r²SCAN predicts that Sr$_{3}$Zn$_{2}$Sn$_{4}$ in C2/m, monoclinic has an average Bader volume of Sr of 21.5 Å^3, an average Bader volume of Zn of 23.6 Å^3 and an average Bader volume of Sn of 38.8 Å^3.
r2SCAN+U gives Mg2MnWO6 in P21/c an average Bader volume of Mg of 5.0 Å^3, an average Bader volume of Mn of 9.8 Å^3, an average Bader volume of W of 8.4 Å^3 and an average Bader volume of O of 13.2 Å^3.
r2SCAN+rVV10 predicts that cubic Cs2NaPCl6 in Fm-3m, cubic has an average Bader volume of Cs of 35.9 Å^3, an average Bader volume of Na of 8.8 Å^3, an average Bader volume of P of 12.2 Å^3 and an average Bader volume of Cl of 30.2 Å^3.
r²SCAN predicts that Sr$_{2}$GeSi in P2$_{1}$/m, monoclinic has an average Bader volume of Sr of 21.5 Å^3, an average Bader volume of Ge of 35.3 Å^3 and an average Bader volume of Si of 34.6 Å^3.
r2SCAN+rVV10 predicts that C$_{10}$H$_{10}$N$_{12}$O$_{2}$Zn in P2$_{1}$/c, monoclinic has an average Bader volume of Zn of 9.2 Å^3, an average Bader volume of C of 8.8 Å^3, an average Bader volume of O of 17.8 Å^3, an average Bader volume of N of 13.6 Å^3 and an average Bader volume of H of 4.3 Å^3.
r²SCAN predicts that Y$_{2}$Sc$_{3}$Si$_{4}$ in P2$_{1}$/c, monoclinic has an average Bader volume of Y of 16.5 Å^3, an average Bader volume of Sc of 11.8 Å^3 and an average Bader volume of Si of 28.8 Å^3.
r2SCAN+U predicts that CuMgFeF6 in P42nm has an average Bader volume of Cu of 9.3 Å^3, an average Bader volume of Mg of 4.5 Å^3, an average Bader volume of Fe of 9.2 Å^3 and an average Bader volume of F of 13.3 Å^3.
r²SCAN predicts that CoMnGaSe$_{4}$ in P4$_{1}$22, tetragonal has an average Bader volume of Co of 10.7 Å^3, an average Bader volume of Mn of 11.6 Å^3, an average Bader volume of Ga of 15.7 Å^3 and an average Bader volume of Se of 26.5 Å^3.
r2SCAN+rVV10 gives CsLiTl$_{2}$Se$_{2}$ in Pmc2$_{1}$, orthorhombic an average Bader volume of Cs of 37.9 Å^3, an average Bader volume of Li of 4.0 Å^3, an average Bader volume of Tl of 32.7 Å^3 and an average Bader volume of Se of 40.8 Å^3.
r2SCAN+rVV10 predicts that SiTe$_{2}$ in P2$_{1}$/c, monoclinic has an average Bader volume of Si of 16.2 Å^3 and an average Bader volume of Te of 41.0 Å^3.
r²SCAN gives Ba$_{2}$CuZn$_{7}$ in P-4m2, tetragonal an average Bader volume of Ba of 26.8 Å^3, an average Bader volume of Cu of 18.9 Å^3 and an average Bader volume of Zn of 20.5 Å^3.
r²SCAN predicts that Co$_{2}$PdPtSi$_{2}$ in P4mm, tetragonal has an average Bader volume of Co of 10.8 Å^3, an average Bader volume of Pd of 15.7 Å^3, an average Bader volume of Pt of 18.6 Å^3 and an average Bader volume of Si of 9.6 Å^3.